Simulation summary

1. NaLaTiO₄ in P4/nmm, #129: Boltzmann equation in the hybrid HSE06 HSE06 mean relative line width of the phonon modes at 300 K from the Peierls-Boltzmann equation 11.07 %
2. C₂₄H₂₈Co₂ in P-1, #2: r²SCAN+rVV10 electron effective mass me* at 15° to [10−1] 6.3 m_0, effective mass of electrons at an angle of 14° to the crystallographic b axis 8.8 m_0, electron effective mass me* at 16° to [1−11] 48 m_0
3. NaCl in P63/mmc: r2SCAN meta-GGA calculated band gap 5.46 eV [measured: NaCl (cubic, Fm-3m): band gap = 8.8 eV]
4. amorphous B₀.₆H₀.₄ (ρ = 1.435 g/cm³): r²SCAN+rVV10 (remark: a learned potential made the glass) high-frequency relative permittivity (ε∞) 5.07, static dielectric constant (electronic + ionic) 6.04
5. BeCdO₂ in Pmn2₁, #31: r2SCAN meta-GGA static dielectric constant 12.2
6. PtGe₂ in Pnnm, #58, dilute Zr dopant: r2SCAN meta-GGA (remark: it replaces Ge) solution energy E_sol at solute saturation 2.15 eV, ΔV 5.9 Å³ per solute atom
7. CsK(ClO₄)₂ in R-3m, #166, n-type carriers: HSE06 with spin–orbit coupling thermopower at 600 K for a doping level of 1e+18 cm⁻³ -503 uV/K, thermopower at 600 K for a doping level of 1e+19 cm⁻³ -307 uV/K, thermopower at 600 K for a doping level of 1e+20 cm⁻³ -130 uV/K
8. Na₃Sr₂SbO₆ in C2/m, #12: r2SCAN meta-GGA cell volume per atom 14.5 A^3/atom
9. C₂H₅N₂Cl in Cmc2₁, #36: r2SCAN meta-GGA r²SCAN bandgap excluding SOC 5.28 eV
10. Hf3Nb2In3 in Immm: r2SCAN meta-GGA ε″ (interband, 3 eV) 16, ε″ (interband, 5 eV) 8.7
11. TeO₃ in C2/m, #12, at 600 kelvin: r²SCAN+rVV10 phonon thermal conductivity along the a axis 24 W m⁻¹ K⁻¹, phonon thermal conductivity along b 24 W m⁻¹ K⁻¹, phonon thermal conductivity parallel to c 4.5 W m⁻¹ K⁻¹
12. ZrTiV2Pd12 in I4/mmm: PBEsol+SOC net spin moment 0.17 μ_B/atom
13. K₂WF₇ in C2/c, #15: HSE06 hybrid DFT max abs(m) in W atomic spheres 0.47 μB
14. CsB3H3 in Fm-3m, neutral Cs vacancy, 28-atom cell, from the pure elements: r2SCAN meta-GGA formation energy 4.50 eV
15. ZrTa₃Ni₂ in Fmm2, #42: r2SCAN meta-GGA PDOS(EF) of zirconium 4d orbitals per eV per atom of Zr 0.91, PDOS(EF) of tantalum 5d orbitals per eV per atom of Ta 1.04, PDOS(EF) of nickel 3d orbitals per eV per atom of Ni 0.42
16. Si in Fd-3m, As migration by the vacancy mechanism, diamond-cubic, on Si's site, paired with a vacancy of Si, charge -1, unpaired electrons: 2: HSE06 hybrid DFT (remark: If the spin changes on the way, to 0 unpaired electrons, the barrier in r2SCAN could be as low as 1.15 eV; If the spin changes on the way, to 0 unpaired electrons, the barrier in HSE06 could be as low as 1.19 eV) migration barrier in all three dimensions 1.42 eV, highest transition state energy for dopant hopping 1.07 eV